{"formula": "Mo4GaSe4S4(100)", "sg": "F-43m, #216", "case": "slab: large", "xc": "RPBE", "E_ad of Cl using RPBE [eV]": -0.04}